Computed values

r2SCAN+U+rVV10 run on trigonal ordered Cs1.5K0.5MnCl4 [P-3m1] finished: mean combined spin moment of each Mn atom and the polarization it induces = 5 μB
r²SCAN run on Cs2RhBr2Cl4 [I4/mmm] finished: mean combined spin moment of each Rh atom and the polarization it induces = 1 μB
r²SCAN run on rhombohedral Fe2Nd5B6 [R-3m] finished: mean combined spin moment of each Fe atom and the polarization it induces = 1.24 μB
r²SCAN run on hexagonal CrZrAs [P-62m] finished: mean combined spin moment of each Cr atom and the polarization it induces = 2.5 μB
r²SCAN run on rhombohedral GaV3Hf2 [R-3m] finished: mean combined spin moment of each V atom and the polarization it induces = 1.33 μB
r²SCAN run on tetragonal Fe2ThSi2 [I4/mmm] (remark: With all its spins parallel, the crystal lies 43 meV per spin above this order in r2SCAN, which is far less than in the model. So its spins don't follow the model, and none of these values can be relied on) finished: mean combined spin moment of each Fe atom and the polarization it induces = 2.16 μB